{"formula": "monoclinic IrSnSe4", "sg": "C2/m", "case": "2D sheet, 4 ML", "xc": "r2SCAN+D3(BJ)-ATM", "cleaving energy [J/m2]": 0.33}
{"formula": "monoclinic HBiSe2O6", "sg": "Cc", "case": "2D sheet, 3 ML", "xc": "HSE06+D3", "cleaving energy [J/m2]": 0.24}
{"formula": "hexagonal TaSe2", "sg": "P-6m2", "case": "2D sheet, 4 ML", "xc": "rVV10", "cleaving energy [J/m2]": 0.49}
{"formula": "monoclinic Bi2Sb4STe8", "sg": "Cm", "case": "2D sheet, 1-layer slab", "xc": "rVV10", "cleaving energy [J/m2]": 0.42}
{"formula": "AlPSiS", "sg": "P3m1", "case": "sheet, 3 layers", "xc": "rVV10", "cleaving energy [J/m2]": 0.37}
{"formula": "P", "sg": "P-3m1", "case": "sheet, 3 layers", "xc": "r2SCAN+D3(BJ)", "cleaving energy [J/m2]": 0.30}
{"formula": "orthorhombic WSSe", "sg": "Pnnm", "case": "2D sheet, 1-layer slab", "xc": "r2SCAN+D3(BJ)", "cleaving energy [J/m2]": 0.45}
{"formula": "trigonal InGeTe3", "sg": "P-31m", "case": "2D sheet, 4 ML", "xc": "r2SCAN+D3(BJ)", "remark": "doubtful", "cleaving energy [J/m2]": 0.34}